copper zinc gallium telluride CuZnGaTe3 (Cm)
functional: DFT-HSE06
magnetic moment per formula unit: 0.00 μB